Calculated properties

With r2SCAN, we obtain for KZr2(AsO4)3 [R-3c] a unit-cell volume (hexagonal axes, 108 atoms) of 1770 Å³.
With r2SCANh, we obtain for CaGa2Se2S2 [Cccm] a unit-cell volume of 669.2 Å³, a number of atoms in the cell of 28 and a volume per atom of 23.90 Å³.
Calculations on CsK2NpO4 [C2/m] with r2SCAN yield a unit-cell volume (16 atoms) of 321.6 Å³.
With HSE06, we obtain for MgAu2Al [Fm-3m] a unit-cell volume of 268.5 Å³ and a number of formula units Z of 4.